Simulation summary

formula & symmetry & theory & remark & result \\
\hline
MgHg$_4$Se$_2$Te$_3$ & I$\bar{4}$m2 & DFT-r2SCAN & - & unit cell volume (20 atoms) 655.8 Å³ \\
lacunar spinel V$_4$GaS$_8$ & F$\bar{4}$3m & MACE-MPA-0 (machine-learned potential) & - & unit cell volume 919.1 Å³; number of formula units Z 4; volume per atom 17.67 Å³ \\
AgHBrI & Pm & DFT-PBEsol & - & unit cell volume 105.9 Å³; number of atoms in the cell 4 \\
ZrZn$_2$ & P$\bar{6}$2m & r2SCAN+SOC & - & unit cell volume 151.4 Å³; number of formula units Z 3 \\
Ti$_2$SiGe & C2/m & DFT-r2SCAN & - & unit cell volume 121.7 Å³; number of formula units Z 2; volume per atom 15.21 Å³ \\
RuSi$_2$ & Fm$\bar{3}$m & DFT (LDA) & - & unit cell volume 176.2 Å³; number of atoms in the cell 12; volume per atom 14.68 Å³ \\
In2AlBSb4 & P-42m & DFT-PBEsol & - & unit cell volume 227.2 Å³; number of atoms in the cell 8 \\
NiIr$_3$ & I4/mmm & DFT-r2SCAN & - & unit cell volume 215.8 Å³; number of atoms in the cell 16; volume per atom 13.49 Å³ \\
Sr$_2$CaI$_6$ & P4$_2$/mnm & DFT-HSE06 & - & unit cell volume (Z = 2) 851.8 Å³ \\
BaCd$_2$N$_2$ & P$\bar{3}$m1 & PET-OMAD-S (machine-learned potential) & - & unit cell volume 87.49 Å³; number of atoms in the cell 5; volume per atom 17.50 Å³ \\
Ca122 & P$\bar{3}$m1 & DFT-HSE06 & not the ground state; doubtful & unit cell volume 102.8 Å³; number of atoms in the cell 5 \\
Mg2SSe & P3m1 & DFT-PBE & - & unit cell volume 99.60 Å³; number of formula units Z 1; volume per atom 24.90 Å³ \\